Simulation summary

Ca9In3O2 (C2/m, no. 12) | DFT-r2SCAN | total magnetic moment per formula unit 0.49 μB
HfSi2O6 (C2/c) | DFT-r2SCAN | magnetic moment 0.00 μB/formula unit
chalcopyrite AgInSe2 (I-42d, no. 122) | DFT-r2SCAN | net magnetic moment 0.00 μB per formula unit
Fe3GaAl2 (P4/mmm, no. 123) | PBEsol+SOC (remark: doubtful; other calculations of this phase find no net moment) | magnetic moment 0.56 μB/formula unit
LiLuZnN2 (P3m1, no. 156) | DFT-r2SCAN | net magnetic moment 0.00 μB per formula unit
Li2CrHf2S6 (C2/m, no. 12) | DFT-r2SCAN | magnetic moment 0.00 μB/formula unit
Mn2CoGa (P4mm, no. 99) | DFT-HSE06 (remark: doubtful: it relaxed to a cell whose proportions differ from the given one's by over 8%; another spin order may be lower) | magnetic moment per formula unit 10.08 μB
Sn(SO4)F2 (P2_1/c, no. 14) | r2SCAN+rVV10 | magnetic moment 0.00 μB per formula unit
Y2As (Pnma, no. 62) | r2SCAN+rVV10 | net moment per formula unit 0.00 μB
Ba5Al6 (P-6m2) | DFT-r2SCAN | net moment per formula unit 0.89 μB
Rb2CrCl4F2 (I4/mmm, no. 139) | r2SCAN+rVV10 | magnetic moment per formula unit 0.00 μB
LiNi2AlO4 (Cmmm, no. 65) | PBE+U | magnetic moment per formula unit 0.00 μB
spinel Co2TiO4 (Fd-3m, no. 227) | DFT-r2SCAN | total spin moment per formula unit 6.00 μB
Re2C (P6_3/mmc, no. 194) | DFT-r2SCAN | net magnetic moment 0.00 μB per formula unit
FeCuSe3 (R-3, no. 148) | TASK | total magnetic moment 0.00 μB per formula unit
HfTi2MnCo8 (R3m, no. 160) | DFT-r2SCAN | total magnetic moment 13.19 μB/formula unit